DFT (r2SCAN) gives BaCa4Rh2 in Ima2 a plasma frequency of 2.28 eV, a rms Fermi velocity of 3.38 ×10⁵ m/s, a resistivity times mean free path of 33.6 ×10⁻¹⁶ Ω m², a lowest plasma frequency of 1.63 eV, a highest plasma frequency of 2.85 eV and a resistivity times mean free path along best axis of 22.0 ×10⁻¹⁶ Ω m².
DFT (r2SCAN) predicts that HfNi2ZnSb2 in I-42d has a plasma frequency of 0.62 eV, a rms Fermi velocity of 2.81 ×10⁵ m/s, a resistivity times mean free path of 378 ×10⁻¹⁶ Ω m², a lowest plasma frequency of 0.61 eV, a highest plasma frequency of 0.62 eV and a resistivity times mean free path along best axis of 378 ×10⁻¹⁶ Ω m².
DFT (r2SCAN) predicts that CuZnAl in Pnma has a plasma frequency of 7.27 eV, a rms Fermi velocity of 10.3 ×10⁵ m/s, a resistivity times mean free path of 10.0 ×10⁻¹⁶ Ω m², a lowest plasma frequency of 6.45 eV, a highest plasma frequency of 8.23 eV and a resistivity times mean free path along best axis of 8.06 ×10⁻¹⁶ Ω m².
DFT (r2SCAN) predicts that Gd in Cmme has a plasma frequency of 2.46 eV, a rms Fermi velocity of 3.51 ×10⁵ m/s, a resistivity times mean free path of 30.5 ×10⁻¹⁶ Ω m², a lowest plasma frequency of 1.70 eV, a highest plasma frequency of 3.07 eV and a resistivity times mean free path along best axis of 20.9 ×10⁻¹⁶ Ω m².
DFT (r2SCAN) predicts that Sc12Cu6In in Im-3 has a plasma frequency of 1.70 eV, a rms Fermi velocity of 2.24 ×10⁵ m/s and a resistivity times mean free path of 43.6 ×10⁻¹⁶ Ω m².
DFT (r2SCAN) gives TiV2S4 in C2/m a plasma frequency of 0.48 eV, a rms Fermi velocity of 0.97 ×10⁵ m/s, a resistivity times mean free path of 237 ×10⁻¹⁶ Ω m², a lowest plasma frequency of 0.33 eV, a highest plasma frequency of 0.55 eV and a resistivity times mean free path along best axis of 180 ×10⁻¹⁶ Ω m².
DFT (r2SCAN) gives ScPdCuIn in F-43m a plasma frequency of 5.22 eV, a rms Fermi velocity of 5.89 ×10⁵ m/s and a resistivity times mean free path of 11.0 ×10⁻¹⁶ Ω m².
DFT (r2SCAN) predicts that Pt3Si2 in Cmcm has a plasma frequency of 5.57 eV, a rms Fermi velocity of 7.83 ×10⁵ m/s, a resistivity times mean free path of 13.0 ×10⁻¹⁶ Ω m², a lowest plasma frequency of 4.34 eV, a highest plasma frequency of 7.19 eV and a resistivity times mean free path along best axis of 8.31 ×10⁻¹⁶ Ω m².
DFT (r2SCAN) gives Co3FeS4 in P-43m a plasma frequency of 1.96 eV, a rms Fermi velocity of 2.72 ×10⁵ m/s, a resistivity times mean free path of 36.5 ×10⁻¹⁶ Ω m² and a spin polarisation of current of -100 %.
DFT (r2SCAN) gives Y2RuAuC in P4/mmm a plasma frequency of 4.93 eV, a rms Fermi velocity of 6.40 ×10⁵ m/s, a resistivity times mean free path of 13.5 ×10⁻¹⁶ Ω m², a lowest plasma frequency of 4.09 eV, a highest plasma frequency of 6.29 eV and a resistivity times mean free path along best axis of 8.57 ×10⁻¹⁶ Ω m².
DFT (r2SCAN) gives Cu2InF8 in I422 a plasma frequency of 1.07 eV, a rms Fermi velocity of 1.14 ×10⁵ m/s, a resistivity times mean free path of 52.8 ×10⁻¹⁶ Ω m², a lowest plasma frequency of 0.90 eV, a highest plasma frequency of 1.34 eV and a resistivity times mean free path along best axis of 36.7 ×10⁻¹⁶ Ω m².
DFT (r2SCAN) predicts that Ni4Al in Imma has a plasma frequency of 3.80 eV, a rms Fermi velocity of 3.21 ×10⁵ m/s, a resistivity times mean free path of 12.7 ×10⁻¹⁶ Ω m², a lowest plasma frequency of 3.46 eV, a highest plasma frequency of 4.24 eV and a resistivity times mean free path along best axis of 10.7 ×10⁻¹⁶ Ω m².
DFT (r2SCAN) gives MgNi4Zn8 in I4/mmm a plasma frequency of 6.31 eV, a rms Fermi velocity of 7.36 ×10⁵ m/s, a resistivity times mean free path of 9.44 ×10⁻¹⁶ Ω m², a lowest plasma frequency of 4.77 eV, a highest plasma frequency of 6.95 eV and a resistivity times mean free path along best axis of 7.79 ×10⁻¹⁶ Ω m².
DFT (r2SCAN) gives Zr6Pb2O in P4/mnc a plasma frequency of 2.12 eV, a rms Fermi velocity of 2.45 ×10⁵ m/s, a resistivity times mean free path of 29.4 ×10⁻¹⁶ Ω m², a lowest plasma frequency of 2.09 eV, a highest plasma frequency of 2.16 eV and a resistivity times mean free path along best axis of 27.7 ×10⁻¹⁶ Ω m².
DFT (r2SCAN) gives SrLaPdPt in Amm2 a plasma frequency of 3.93 eV, a rms Fermi velocity of 5.20 ×10⁵ m/s, a resistivity times mean free path of 17.5 ×10⁻¹⁶ Ω m², a lowest plasma frequency of 3.51 eV, a highest plasma frequency of 4.17 eV and a resistivity times mean free path along best axis of 16.1 ×10⁻¹⁶ Ω m².
DFT (r2SCAN) predicts that Y3MgCo2 in P4/mmm has a plasma frequency of 3.62 eV, a rms Fermi velocity of 5.10 ×10⁵ m/s, a resistivity times mean free path of 21.0 ×10⁻¹⁶ Ω m², a lowest plasma frequency of 3.21 eV, a highest plasma frequency of 3.81 eV and a resistivity times mean free path along best axis of 18.8 ×10⁻¹⁶ Ω m².
DFT (r2SCAN) gives Ca3Au3Ga2 in Cmcm a plasma frequency of 3.12 eV, a rms Fermi velocity of 4.10 ×10⁵ m/s, a resistivity times mean free path of 22.7 ×10⁻¹⁶ Ω m², a lowest plasma frequency of 2.08 eV, a highest plasma frequency of 3.67 eV and a resistivity times mean free path along best axis of 16.2 ×10⁻¹⁶ Ω m².
DFT (r2SCAN) gives Ba4SrAu4 in C2/m a plasma frequency of 2.56 eV, a rms Fermi velocity of 3.84 ×10⁵ m/s, a resistivity times mean free path of 30.5 ×10⁻¹⁶ Ω m², a lowest plasma frequency of 2.44 eV, a highest plasma frequency of 2.62 eV and a resistivity times mean free path along best axis of 29.2 ×10⁻¹⁶ Ω m².
DFT (r2SCAN) predicts that Mg3Rh4Si in I4/mmm has a plasma frequency of 5.87 eV, a rms Fermi velocity of 7.75 ×10⁵ m/s, a resistivity times mean free path of 11.6 ×10⁻¹⁶ Ω m², a lowest plasma frequency of 5.46 eV, a highest plasma frequency of 6.07 eV and a resistivity times mean free path along best axis of 10.6 ×10⁻¹⁶ Ω m².
r2SCAN+rVV10 gives Au2BiSb in R-3m a plasma frequency of 8.60 eV, a rms Fermi velocity of 12.0 ×10⁵ m/s, a resistivity times mean free path of 8.38 ×10⁻¹⁶ Ω m², a lowest plasma frequency of 8.23 eV, a highest plasma frequency of 8.78 eV and a resistivity times mean free path along best axis of 8.18 ×10⁻¹⁶ Ω m².
r2SCAN+rVV10 predicts that La5InS4 in I4/m has a plasma frequency of 2.96 eV, a rms Fermi velocity of 4.85 ×10⁵ m/s, a resistivity times mean free path of 28.3 ×10⁻¹⁶ Ω m², a lowest plasma frequency of 2.68 eV, a highest plasma frequency of 3.45 eV and a resistivity times mean free path along best axis of 21.4 ×10⁻¹⁶ Ω m².
DFT (r2SCAN) gives Mg4AgIn7 in C2/m a plasma frequency of 7.05 eV, a rms Fermi velocity of 11.0 ×10⁵ m/s, a resistivity times mean free path of 11.5 ×10⁻¹⁶ Ω m², a lowest plasma frequency of 6.63 eV, a highest plasma frequency of 7.47 eV and a resistivity times mean free path along best axis of 10.3 ×10⁻¹⁶ Ω m².
DFT (r2SCAN) predicts that Y4CuZn3 in P4/mmm has a plasma frequency of 3.76 eV, a rms Fermi velocity of 3.79 ×10⁵ m/s, a resistivity times mean free path of 14.3 ×10⁻¹⁶ Ω m², a lowest plasma frequency of 3.40 eV, a highest plasma frequency of 3.92 eV and a resistivity times mean free path along best axis of 13.3 ×10⁻¹⁶ Ω m².
DFT (r2SCAN) gives Sc2FeRu3 in R-3m a plasma frequency of 3.83 eV, a rms Fermi velocity of 3.62 ×10⁵ m/s, a resistivity times mean free path of 13.4 ×10⁻¹⁶ Ω m², a lowest plasma frequency of 3.40 eV, a highest plasma frequency of 4.03 eV and a resistivity times mean free path along best axis of 12.4 ×10⁻¹⁶ Ω m².